DFT results

crystal & symmetry & case & method & remark & result \\
\hline
SbFeO3 & Pnma & - & PBEsol & not the ground state; doubtful & volume 11.2 Å³/atom \\
lithium cerium thorium telluride (Li₂CeThTe₄) & P2/m & - & HSE06 & - & calculated energy band gap 0.00 eV \\
hexagonal Hf₂S (0001) deposited on corundum-type Cr₂O₃ (0001) & - & - & r2SCAN+rVV10 & - & closest atomic contact across the interface 2.19 Å; dipole-induced potential shift at the interface 2.24 eV \\
ordered BeS₀.₅Se₀.₅ & P-4m2 & - & HSE06 & without LO-TO splitting & highest optical phonon frequency at Γ 643 cm^-1 \\
Bi3Se4 & R-3m & -1% biaxial strain in the (0001) plane & mBEEF & - & N(E) within ~0.2 eV of EF 0.411 states/eV per atom \\
zinc manganese gallium selenide (ZnMnGa₄Se₈) & P-4 & - & r2SCAN+rVV10 & - & rms atomic displacement of zinc per Cartesian direction at 0 K 0.049 Å; rms atomic displacement of manganese per Cartesian direction at 0 K 0.050 Å; rms atomic displacement of gallium per Cartesian direction at 0 K 0.044 Å; rms atomic displacement of selenium per Cartesian direction at 0 K 0.043 Å \\
P4/mmm TiAl(101) on F-43m BAs(110) & - & - & r2SCAN+rVV10 with HSE06 band edges & this method failed a lab check: a barrier's change between two metals on one substrate & electron barrier height 1.11 eV; hole barrier height 0.64 eV \\
Y4RuBi & C2/c & - & r2SCAN & - & ρλ along the worst axis 78.2 ×10⁻¹⁶ Ω m²; transport spin polarization -14 % \\